{"compound": "tetragonal GaFeMn₂", "space_group": "P4/mmm", "method": "DFT-r2SCAN", "energy above the hull (EAH) [meV per atom]": 35, "cohesion energy [eV/atom]": 3.61, "electronic density of states at the Fermi level N(E_F) [per eV per atom]": 0.58, "Sommerfeld parameter γ from the bare DOS at E_F [mJ/(mol K²)]": 5.48, "theoretical density [g/cm3]": 7.35}
{"compound": "Sr2AuBi2", "space_group": "C2/m", "method": "r²SCAN+rVV10", "energy above the hull (EAH) [meV per atom]": 71, "cohesion energy [eV/atom]": 3.39, "electronic density of states at the Fermi level N(E_F) [per eV per atom]": 0.13, "Sommerfeld parameter γ from the bare DOS at E_F [mJ/(mol K²)]": 1.55, "theoretical density [g/cm3]": 8.32, "heat of formation with spin-orbit effects included [eV/atom]": -0.828}